With Slack's formula on r²SCAN's elastic constants, we obtain for mullite-type PbAlO(BO3) a lattice thermal conductivity at 300 K by Slack's formula of 3.8 W/(m K).
With Slack's formula on r²SCAN+rVV10's elastic constants, we obtain for Rb2PtC2 [P-3m1] a lattice thermal conductivity at 300 K by Slack's formula of 0.9 W/(m K).
Calculations on RhF3 [R-3c] with Slack's formula on r²SCAN's elastic constants yield a lattice thermal conductivity at 300 K by Slack's formula of 5.0 W/(m K).
With Slack's formula on r²SCAN's elastic constants, we obtain for K2HgBr4 [#227] a lattice thermal conductivity at 300 K by Slack's formula of 0.1 W/(m K).
Calculations on Ca2PbI6 [#164] with Slack's formula on r²SCAN+rVV10's elastic constants yield a lattice thermal conductivity at 300 K by Slack's formula of 0.6 W/(m K).
Calculations on Li3BaCuSe3 [Pmma] with Slack's formula on r²SCAN+rVV10's elastic constants yield a lattice thermal conductivity at 300 K by Slack's formula of 2.8 W/(m K).
With Slack's formula on r²SCAN's elastic constants, we obtain for K2W3Mo3Se6 [P-6] a lattice thermal conductivity at 300 K by Slack's formula of 1.1 W/(m K).